Q: What does PBEsol give for Au<sub>5</sub>Ba [P6/mmm]?
A: The cell volume is 128.5 Å³ and the number of atoms in the cell is 6.

Task: estimate the PET-MAD-S 1.6 (machine-learned potential) result for CsCl-type ZnTi.
Answer: cell volume (2 atoms) 30.63 Å³

Q: What does r2SCANh give for barium zinc oxysulfide [Cmcm]?
A: The cell volume (16 atoms) is 311.5 Å³ and the volume per atom is 19.47 Å³.

Task: estimate the PBE result for ordered In<sub>0.5</sub>Al<sub>0.5</sub>Sb [R3m].
Answer: cell volume (hexagonal axes, 12 atoms) 398.6 Å³

Task: estimate the LDA result for SnAuZnLi [F-43m].
Answer: cell volume 265.9 Å³, number of formula units Z 4 and volume per atom 16.62 Å³

Q: What does r²SCAN give for Y4Sc2O9 [C2/m]?
A: The cell volume is 386.7 Å³ and the number of formula units Z is 2.

Task: estimate the r2SCAN+U+rVV10 result for MoTlH<sub>2</sub>Br<sub>8</sub> [P-1].
Answer: cell volume (12 atoms) 337.2 Å³

Q: What does PET-OMAD-S+D3(BJ) (machine-learned potential) give for Sc<sub>2</sub>SeTe<sub>2</sub> [R3m]?
A: The cell volume (hexagonal axes, 15 atoms) is 378.3 Å³ and the volume per atom is 25.22 Å³.

Q: What does r²SCAN give for ZnCu [Cmmm]?
A: The cell volume (12 atoms) is 149.3 Å³.

Q: What does PET-OMat-S (machine-learned potential) give for PdNiCo<sub>2</sub>Zr<sub>8</sub> [P422]?
A: The cell volume is 227.0 Å³ and the number of formula units Z is 1.

Task: estimate the PBE result for Cu2ZrIn [Fm-3m].
Answer: cell volume (Z = 4) 267.2 Å³

Task: estimate the LDA result for tantalum diarsenide [C2/m].
Answer: cell volume (Z = 4) 207.8 Å³

Task: estimate the r²SCAN result for Gd<sub>2</sub>Ba<sub>2</sub>O<sub>5</sub> [P4mm].
Answer: cell volume 170.3 Å³ and number of atoms in the cell 9

Task: estimate the BLYP result for kagome Sn<sub>2</sub>Fe<sub>3</sub> [R-3m].
Answer: cell volume (hexagonal axes, Z = 6) 521.4 Å³ and volume per atom 17.38 Å³

Task: estimate the r2SCAN+rVV10 result for ordered Ga<sub>2</sub>Se<sub>0.5</sub>Te<sub>2.5</sub> [R-3m].
Answer: cell volume (hexagonal axes, 30 atoms) 784.1 Å³

Q: What does PBE give for NiCo<sub>2</sub>Fe [P4/mmm]?
A: The cell volume is 44.32 Å³ and the number of formula units Z is 1.

Task: estimate the r²SCAN result for Nb<sub>2</sub>SrBa<sub>3</sub>O<sub>9</sub> [P6<sub>3</sub>/m].
Answer: cell volume (30 atoms) 495.9 Å³

Q: What does r²SCAN give for ordered ZnS<sub>0.6</sub>Te<sub>0.4</sub> [R3m]?
A: The cell volume (hexagonal axes) is 690.8 Å³ and the number of atoms in the cell is 30.

Q: What does PET-OMat-S (machine-learned potential) give for IrTa [Pnma]?
A: The cell volume is 131.4 Å³ and the number of formula units Z is 4.

Q: What does HSE12s give for RuIrO4 [Cmmm]?
A: The cell volume is 122.2 Å³, the number of formula units Z is 2 and the volume per atom is 10.18 Å³.

Task: estimate the r²SCAN result for ZnRbBr<sub>3</sub> [P2<sub>1</sub>].
Answer: cell volume (Z = 2) 383.1 Å³

Task: estimate the r²SCAN result for AlCu<sub>2</sub>Ru [Fm-3m].
Answer: cell volume (16 atoms) 202.6 Å³

Task: estimate the PBE result for In2GaAlSb4 [Fmm2].
Answer: cell volume 2125 Å³ and number of atoms in the cell 64

Q: What does PBE give for Ni<sub>8</sub>Mo [P-31m]?
A: The cell volume (9 atoms) is 102.0 Å³.